Computed values

With DFT (r2SCAN), we obtain for shcherbinaite (V2O5) an electronic permittivity of 5.01, a lowest optical vibration of 66 cm⁻¹, a highest vibration at Γ, with the longitudinal shift of 1109 cm⁻¹, a largest principal refractive index of 2.43 and a largest principal Born charge of V of 6.62 e. Experimentally, it has an electronic permittivity of 4.